Simulation summary

Task: estimate the DFT-r2SCAN result for the boron interstitial in Sr5La5CuNi4O20 in P1.
Answer: E_b of one added B atom 2.55 eV, relaxation volume of one B interstitial 28.0 Å³ and M_tot(host cell + one B atom) − M_tot(host cell) 3 μB